[r²SCAN+U] CoCs3O4 [P213]: unit cell volume = 722.2 Å³, number of formula units Z = 4
[DFT (r2SCAN)] AlAu7Cu2O2Pt [P3m1]: conventional cell volume (Z = 1) = 190.1 Å³, volume per atom = 14.62 Å³
[DFT-PBEsol] rock-salt aluminium phosphide: unit cell volume = 127.5 Å³, number of atoms in the cell = 8
[DFT (r2SCAN)] Al3CrFe6 [P21/m]: volume of the conventional unit cell = 249.4 Å³, number of atoms in the cell = 20, volume per atom = 12.47 Å³
[hybrid DFT (HSE06)] V4Ni [C2/m]: conventional cell volume = 124.3 Å³, number of atoms in the cell = 10
[DFT (r2SCAN)] CdZnHg2Se3Te [Cm]: unit cell volume = 463.7 Å³, number of formula units Z = 2
[RPBE] BiNiRe [F-43m]: unit cell volume = 236.7 Å³, number of formula units Z = 4
[DFT-PBE] lead metastannate [Amm2]: unit-cell volume = 144.0 Å³, number of atoms in the cell = 10, volume per atom = 14.40 Å³
[r²SCAN+D3(BJ)] Ba2SrCaTa2O9 [P-3m1]: unit cell volume (15 atoms) = 214.8 Å³, volume per atom = 14.32 Å³
[SG4] CdPb4S4Te [I4/m]: volume of the conventional unit cell (20 atoms) = 517.5 Å³
[r²SCAN+rVV10] BiI2SbSe2 [P21/m]: unit cell volume = 391.0 Å³, number of atoms in the cell = 12
[r²SCAN+rVV10] TaS2 [Pmma]: unit cell volume = 488.4 Å³, number of atoms in the cell = 24
[EAM (force field)] Al7Ni [Cmmm]: volume of the unit cell = 244.2 Å³, number of formula units Z = 2
[DFT (r2SCAN)] Ag2Hg7Nb2Pb5S4 [P-3m1]: cell volume (20 atoms) = 481.2 Å³, volume per atom = 24.06 Å³
[PET-OMat-S+D3(BJ) (machine-learned potential)] hafnium tetrachloride [P2/c]: unit cell volume = 274.1 Å³, number of atoms in the cell = 10, volume per atom = 27.41 Å³
[DFT-PBEsol] HfCo2Sn [Pm-3m]: conventional cell volume (16 atoms) = 237.7 Å³, volume per atom = 14.85 Å³
[DFT-PBEsol] SSb2Se2 [Pnnm]: unit cell volume (10 atoms) = 261.6 Å³
[r²SCAN+rVV10] FrS2Yb [R-3m]: cell volume (hexagonal axes) = 344.9 Å³, number of atoms in the cell = 12
[DFT-PBEsol] Ba2MoO4 [I4/mmm]: unit-cell volume (Z = 2) = 211.4 Å³
[DFT-PBE] Li2O6TaV [R3]: cell volume (hexagonal axes) = 309.2 Å³, number of formula units Z = 3, volume per atom = 10.31 Å³
[r²SCAN+rVV10] KSrVO4 [Pnma]: unit cell volume = 423.4 Å³, number of atoms in the cell = 28
[r²SCAN+rVV10] AsBeK [P63/mmc]: cell volume V = 134.0 Å³, number of atoms in the cell = 6
[DFT-PBEsol] Si3TaTi2 [P2/m]: volume of the unit cell (6 atoms) = 87.87 Å³
[r²SCAN+D3(BJ)] Br2GeSeSr4 [P2/m]: cell volume = 264.0 Å³, number of formula units Z = 1
[DFT-PBEsol] BiSb3Te6 [P21/m]: unit cell volume = 664.3 Å³, number of formula units Z = 2
[SCAN0] Ag2CuSbSe4 [I-4]: volume of the unit cell = 407.6 Å³, number of atoms in the cell = 16, volume per atom = 25.48 Å³
[DFT (LDA)] ordered Cd0.4Zn0.6O [R3m]: cell volume (hexagonal axes) = 391.1 Å³, number of atoms in the cell = 30
[DFT-PBEsol] Na2PS4Tl [I-42m]: unit-cell volume (Z = 2) = 387.6 Å³
[r²SCAN+rVV10] Hf2N4Zr [Cmcm]: unit-cell volume = 333.2 Å³, number of formula units Z = 4
[TPSS] NbTiZn6 [P4/mmm]: volume of the unit cell (Z = 1) = 116.1 Å³
[DFT (r2SCAN)] GaIrLi2 [F-43m]: unit cell volume = 209.4 Å³, number of formula units Z = 4
[DFT (r2SCAN)] B2 CuPd [Pm-3m]: cell volume (2 atoms) = 26.46 Å³